DFT results

[r2SCAN meta-GGA] Cu2GdO2Te2Y (space group P4mm, #99): Néel temperature = 3.1 K, TMF = 7.6 K, paramagnetic Curie temperature θp = -7.9 K, magnon band width = 0.56 meV, highest magnon speed = 0.24 km/s
[r²SCAN+U] Mg2MnO6Ta (space group P21/m, #11): Néel temperature = 39 K, TMF = 81 K, paramagnetic Curie temperature θp = 56 K, magnon band width = 19 meV, highest magnon speed = 2.2 km/s, slowest magnon speed = 0.54 km/s
[r2SCAN meta-GGA] O6PdRhSr2 (space group C2/m, #12): Néel temperature = 50 K, TMF = 66 K, paramagnetic Curie temperature θp = -73 K, magnon band width = 36 meV, highest magnon speed = 27 km/s, slowest magnon speed = 15 km/s
[r²SCAN+rVV10] FrGdHgS3 (space group Cmcm, #63): Néel temperature = 3.1 K, TMF = 7.9 K, paramagnetic Curie temperature θp = -8.5 K, magnon band width = 0.58 meV, highest magnon speed = 0.29 km/s
[r2SCAN meta-GGA] HfZr2Fe3 (space group P4/mmm): Néel temperature = 537 K, TMF = 639 K, paramagnetic Curie temperature θp = 296 K, slowest magnon speed = 40 km/s
[r2SCAN meta-GGA] Fe2Ge2Sc (space group Pbcm, #57): Néel temperature = 852 K, TMF = 1560 K, magnon band width = 666 meV, highest magnon speed = 95 km/s, slowest magnon speed = 76 km/s
[r2SCAN meta-GGA] Gd2(CN2)3 (space group R-3c): Néel temperature = 6.5 K, TMF = 10 K, paramagnetic Curie temperature θp = -9.1 K, magnon band width = 0.75 meV, highest magnon speed = 0.27 km/s
[r2SCAN meta-GGA] Fe4Hf5Zn (space group P4/mmm, #123): Néel temperature = 373 K, TMF = 521 K, paramagnetic Curie temperature θp = 368 K